Calculated properties

[r2SCAN] BaCa₂Ga₂Ge₂ (space group Immm, #71): visible light transmission (VLT) through a 10 nm film = 28 %, width of the hyperbolic frequency range = 0.37 eV, average interband ε₂ between 800 and 2500 nm = 8.8
[r²SCAN+rVV10] BaTl₂Sb (space group P4mm, #99): visible light transmission (VLT) through a 10 nm film = 23 %, width of the hyperbolic frequency range = 0.34 eV, average interband ε₂ between 800 and 2500 nm = 7.3
[r²SCAN+rVV10] HfCl3 (space group P63/mcm): visible light transmission (VLT) through a 10 nm film = 98 %, width of the hyperbolic frequency range = 2.21 eV, average interband ε₂ between 800 and 2500 nm = 0.20
[r2SCAN] K₃Ag₂MgF₉ (space group P4/mmm, #123): visible light transmission (VLT) through a 10 nm film = 96 %, width of the hyperbolic frequency range = 0.21 eV, average interband ε₂ between 800 and 2500 nm = 5.5
[r2SCAN] AuTi₃N₂ (space group P6₃/mmc, #194): visible light transmission (VLT) through a 10 nm film = 23 %, width of the hyperbolic frequency range = 0.00 eV, average interband ε₂ between 800 and 2500 nm = 45
[r2SCAN] LaRuAsN (space group P4/nmm, #129): visible light transmission (VLT) through a 10 nm film = 41 %, width of the hyperbolic frequency range = 0.06 eV, average interband ε₂ between 800 and 2500 nm = 1.2
[r2SCAN] BaMg₂Pt₃ (space group P6/mmm, #191): visible light transmission (VLT) through a 10 nm film = 37 %, width of the hyperbolic frequency range = 0.00 eV, average interband ε₂ between 800 and 2500 nm = 26
[r²SCAN+rVV10] Cs₂RbSnSb₂ (space group Ibam, #72): visible light transmission (VLT) through a 10 nm film = 49 %, width of the hyperbolic frequency range = 0.45 eV, average interband ε₂ between 800 and 2500 nm = 3.1
[r2SCAN] Ca₈Mg (space group I4/mmm, #139): visible light transmission (VLT) through a 10 nm film = 63 %, width of the hyperbolic frequency range = 0.00 eV, average interband ε₂ between 800 and 2500 nm = 22
[r2SCAN] KRhHfS3 (space group P21/m): visible light transmission (VLT) through a 10 nm film = 71 %, width of the hyperbolic frequency range = 0.20 eV, average interband ε₂ between 800 and 2500 nm = 7.9
[r2SCAN] Sr₂CuRhO₆ (space group I4/m, #87): visible light transmission (VLT) through a 10 nm film = 57 %, width of the hyperbolic frequency range = 0.00 eV, average interband ε₂ between 800 and 2500 nm = 13
[r2SCAN] Sr₂NiCu₃As₄ (space group P4̄m2, #115): visible light transmission (VLT) through a 10 nm film = 60 %, width of the hyperbolic frequency range = 0.29 eV, average interband ε₂ between 800 and 2500 nm = 29
[r2SCAN] L10 NiCu: visible light transmission (VLT) through a 10 nm film = 26 %, width of the hyperbolic frequency range = 0.00 eV, average interband ε₂ between 800 and 2500 nm = 30